First-principles data

trigonal NTi₆ (P-31m) by r²SCAN → mean interband ε2 from 800 to 2500 nm 39
tetragonal Ga₂ScTi (P4/mmm) by r²SCAN → mean interband ε2 from 800 to 2500 nm 24
tetragonal Ru₂Si₂U (I4/mmm) by r²SCAN → mean interband ε2 from 800 to 2500 nm 27
tetragonal Hf₂Mo (I4/mmm) by r²SCAN → mean interband ε2 from 800 to 2500 nm 35
tetragonal Al₂Co (I4/mmm) by r²SCAN → mean interband ε2 from 800 to 2500 nm 14
hexagonal AuRh₂Zn₃Zr₃ (P-62m) by r²SCAN → mean interband ε2 from 800 to 2500 nm 43
tetragonal AlLaOY₂ (P4/mmm) by r²SCAN → mean interband ε2 from 800 to 2500 nm 19
Rh2Ir2Cu (P-3m1) by r²SCAN → mean interband ε2 from 800 to 2500 nm 85
tetragonal NSb₂Sc₄ (I4/mmm) by r²SCAN → mean interband ε2 from 800 to 2500 nm 25
rhombohedral Ir₂Y₃ (R-3) by r²SCAN → mean interband ε2 from 800 to 2500 nm 38
rhombohedral AlCV₂ (R3m) by r²SCAN → mean interband ε2 from 800 to 2500 nm 23
PdTi4S8 (C2/m) by r²SCAN → mean interband ε2 from 800 to 2500 nm 19
tetragonal Al₅V₄ (I4/mmm) by r²SCAN → mean interband ε2 from 800 to 2500 nm 26
tetragonal CIrRh₂Y (P4/mmm) by r²SCAN → mean interband ε2 from 800 to 2500 nm 26
tetragonal CaMg₂Pd₃ (P4/mmm) by r²SCAN → mean interband ε2 from 800 to 2500 nm 25
orthorhombic Au₅Ba₂Pd₅ (Pmmm) by r²SCAN → mean interband ε2 from 800 to 2500 nm 18